Computed values

According to r²SCAN, ZrTiN2 [P4/mmm] has a relative increase in electrical resistivity with temperature at room temperature of 0.39 % per K, a volume resistivity at 77 K of 3.2 μΩ-cm, a 8 nm wire resistivity at room temperature along the best of three axes of 27 μΩ-cm, a current-weighted average electron MFP ⟨ℓ⟩ at room temperature of 2.8 nm, a Drude relaxation time at room temperature of 3.2 fs and an electronic thermal conductivity from the Wiedemann–Franz law at room temperature of 29 W/mK.
At the r2SCAN+rVV10 level, a film of Im$\bar{3}$m Cr(100) on Pbca PdSe$_2$(001) shows a shortest interatomic distance across the interface of 2.49 Å and an interface dipole Δ of -1.07 eV.